AM05 run on RuAl₂ intermetallic (Cmcm) finished: unit-cell volume = 164.1 Å³, number of formula units Z = 4, volume per atom = 13.67 Å³
DFT-r2SCAN run on BaTiIrGa intermetallic (F4̄3m) finished: unit-cell volume (16 atoms) = 311.7 Å³
DFT-PBE run on YNi₂Ga₂C (yttrium nickel gallium carbide) (I4/mmm) finished: unit-cell volume (Z = 2) = 184.3 Å³
r2SCANh run on Ba₇Al₂Se₉ (barium aluminum selenide) (P312) finished: unit-cell volume (18 atoms) = 652.9 Å³